DFT results

| Crystal | Space group | System | Functional | Result |
|---|---|---|---|---|
| Y2NiRhO6 | P21/c | at 600 K | r2SCAN+U | lattice thermal conductivity within one 100 nm grain (a) 2.3 W/(m K); lattice thermal conductivity within one 100 nm grain (b) 2.5 W/(m K); lattice thermal conductivity within one 100 nm grain (c) 2.2 W/(m K) |
| cadmium zinc telluride CdZn$_2$Te$_3$ | Cc | - | r²SCAN | volume 31 Å³/atom |